DFT results

monoclinic BiSb3S4Te2 (space group Cm), uniaxially strained by +2% along [010], zero transverse strain by HISS → calculated bandgap 1.07 eV
monoclinic ordered In0.75Ga0.25P0.75Sb0.25 (space group Cm), uniaxial [010] strain of +1.5% by r2SCAN (remark: doubtful: the gap is so narrow that the bands may be crossed or inverted) → calculated bandgap 0.04 eV